We ran r2SCAN+rVV10 on CaAl2Te4 (I422) and found that its ρ_calc is 4.58 g/cm³, its formation energy with respect to competing phases is 27 meV per atom and its cohesive energy Ec is 3.72 eV per atom.
When monoclinic Mg₃Co₅Ni₄B₆ (P2) is calculated with r2SCAN meta-GGA, the ρ_calc is 6.34 g/cm³, the formation energy with respect to competing phases is 4 meV per atom, the cohesive energy Ec is 4.99 eV per atom and the electronic density of states at the Fermi level N(EF) is 0.55 per eV per atom.
When rhombohedral MoBe₄C₃ (R3̄m) is calculated with r2SCAN meta-GGA, the ρ_calc is 4.57 g/cm³, the cohesive energy Ec is 5.63 eV per atom and the electronic density of states at the Fermi level N(EF) is 0.10 per eV per atom.
We ran r2SCAN meta-GGA on LuPtAl (Pnma) and found that its ρ_calc is 11.75 g/cm³, its formation energy with respect to competing phases is -84 meV per atom, its cohesive energy Ec is 5.79 eV per atom and its electronic density of states at the Fermi level N(EF) is 0.39 per eV per atom.
We ran DFT (PBE) on monoclinic NaSbS₂ (P2₁/c) and found that its ρ_calc is 3.35 g/cm³, its formation energy with respect to competing phases is 18 meV per atom and its cohesive energy Ec is 3.15 eV per atom. In experiments on NaSbS2 (β, NaCl type, high-temperature modification, Fm-3m), the density is 3.6 g/cm³ (X-ray density).
When tetragonal CsTi₂Bi₂O (P4/mmm) is calculated with r2SCAN+rVV10, the ρ_calc is 7.08 g/cm³, the formation energy with respect to competing phases is -14 meV per atom, the cohesive energy Ec is 4.36 eV per atom and the electronic density of states at the Fermi level N(EF) is 0.32 per eV per atom.
We ran r2SCAN meta-GGA on monoclinic RbFeIBr₂ (Cm) and found that its ρ_calc is 3.40 g/cm³, its formation energy with respect to competing phases is 77 meV per atom and its cohesive energy Ec is 2.94 eV per atom.
When orthorhombic LiAlTe₂ (Pnma) is calculated with r2SCAN+rVV10, the ρ_calc is 3.96 g/cm³ and the cohesive energy Ec is 3.36 eV per atom.